Simulation summary

Mn3 Sn1 (Fm-3m) was studied in PBEsol+DMFT (remark: not the ground state), where its max. long-lived d moment (PM state) equals 3.081 Bohr magnetons and its maximum instantaneous local moment of a d shell equals 3.344 Bohr magnetons.
The (112) facet of Ga5 Pt1 U1 (P4/mmm) (2 Ga termination above UPtGa) was studied in r²SCAN, where its vacuum work function equals 4.22 eV.
Lu1 Rb2 S4 Sc1 (P-3m1) (at a temperature of 300 K) was studied in r2SCAN+rVV10, where its median heat-carrier MFP equals 22 nm, its v_median of heat-carrying phonons equals 2.2 km/s and its median phonon lifetime (heat-carrying modes) equals 12 ps.
Within r²SCAN, Cu4TiS4 (I-42m) (remark: signs depend on the cell's orientation) is found to have an ionic contribution to the Pockels coefficient r41 of 0.55 pm/V and an ionic contribution to the Pockels coefficient r63 of 0.52 pm/V.
Within PBEsol, A15 Zr3Sn (Pm-3n) (remark: without LO-TO splitting) is found to have a highest phonon wavenumber at q = 0 (without LO–TO splitting) of 232 cm^-1.
Bi2SnS4 (C2/m) was studied in r2SCAN shifted to the HSE06 gap + spin-orbit coupling, where its calculated absorption edge offset above E_g equals 0.29 eV, its lowest photon energy with direct absorption coefficient α_dir ≥ 10 μm⁻¹ equals 1.38 eV, its absorption coefficient at 589 nm from direct transitions equals 20 per μm and its η_max of an ideal 0.5 μm thick solar cell (direct transitions only) equals 6.5 %.
As4 Cd1 Mg1 Si2 (I-4) was studied in HSE06, where its calculated E_g^dir equals 1.91 eV, its calculated density equals 4.32 g/cc and its formation energy with respect to competing phases equals -2 meV/atom.
In3Ga2As5 (R3m) was studied in HISS, where its calculated E_g (direct) equals 0.678 eV.
Within r2SCAN + spin-orbit coupling, electrons in Sc2Ir5SiB2 (P4/mbm) (remark: The undoped crystal's own electrons and holes change the coefficient by 10 μV/K or more up to 10²¹ per cm³ at 300 K, up to 10²¹ at 600 K and up to 10²¹ at 900 K, and the second set's often at heavier doping and lower temperature too. Those values hang on the overlap, and on giving electrons and holes the same relaxation time. r2SCAN can close a real gap. HSE06 gives these bands no gap) is found to have a thermoelectric power at 900 K and a carrier density of 1e+18 cm⁻³ of -53 uV/K, a thermoelectric power at 900 K and a carrier density of 1e+19 cm⁻³ of -53 uV/K, a thermoelectric power at 900 K and a carrier density of 1e+20 cm⁻³ of -52 uV/K and a thermoelectric power at 900 K and a carrier density of 1e+21 cm⁻³ of -44 uV/K.
Within HSE06+D3(BJ), Hf1 Se1 Te1 (P6_3mc) is found to have a volume per atom of 26.6 Å³ per atom.
Within r²SCAN, Eu3GaO6 (Cmc21) is found to have a B_0 of 133 GPa.
Within r²SCAN, orthorhombic strontium stannate (Pnma) is found to have a r2SCAN band gap before spin-orbit correction of 2.63 eV. Experimentally, it has a band gap of 4.0 eV (approximate value).